Within r²SCAN+rVV10, Sr2IrBiN [P4/mmm] is found to have a volume per atom of 24.5 Å³/atom.